First-principles data

crystal  symmetry  method  conventional cell volume (Z = 3) [Å³]
Tl2ReTcS4  P1  r2SCAN+rVV10  547.4